Computed values

CaSn2N2 (space group R-3m, no. 166), temp. 600 K by r2SCAN+rVV10 → frequency below which heat is carried (50%) 71 cm-1, frequency below which heat is carried (90%) 216 cm-1